DFT results

Br6Pu2Sc (C2/m) by r2SCAN+rVV10 → hole mass mh along the layers 4.2 m0, mdh* 9.1 m0, effective density of states for holes at T = 300 K 6.9e+20 per cm³, VB1–VB2 splitting in the spin channel of the VBM 0.07 eV